Ru₃O₈ in Cmmm, #65 | PBEsol+DMFT at 600 K | magnetic ions' share of the states at the poorer edge of the gap by DMFT, taken as 0 if there is no gap or a wide band sets it 0.00 %